DFT results

## YTaN2 (space group P63/mmc)
r²SCAN results
interband onset: 0.80 eV
sunlight absorbed by an opaque piece: 53 %
daylight through a 10 nm film: 23 %
width of hyperbolic range: 0.00 eV
mean interband ε2 from 800 to 2500 nm: 5.3